Calculated properties

formula & space group & functional & calculated band gap [eV] \\
\hline
Ag(BF4)2 & C2/m & hybrid DFT (HSE06) & 3.0 \\